trirutile CoSb2O6 was studied in DFT (r2SCAN) (remark: other calculations of this phase find no net moment), where its total spin moment equals 3.02 μB/formula unit.
Within DFT (r2SCAN), Al2SiO4F2 [P4_2/mnm] is found to have a total magnetic moment per formula unit of 0.00 μB.
ScTiMn4 intermetallic [F-43m] was studied in DFT (LDA), where its total magnetic moment per formula unit equals 0.00 μB.
Within optB88-vdW, the vanadium palladium telluride VPdTe4 [Cm] (remark: other calculations of this phase find no net moment) is found to have a total magnetic moment of 0.94 μB/formula unit.
MgSiTe3 [C2/m] was studied in vdW-DF3-opt2, where its net moment per formula unit equals 0.00 μB.
Zr3V3SiAs2 [P-62m] was studied in PBEsol+SOC (remark: another spin order may be lower), where its net moment equals 3.36 μB/formula unit.
CoPd [P-6m2] was studied in r2SCAN+rVV10, where its total spin moment equals 2.31 μB/formula unit.
the lanthanum technetium oxide LaTcO3 [Pnma] was studied in DFT (r2SCAN), where its total magnetic moment equals 0.00 μB per formula unit.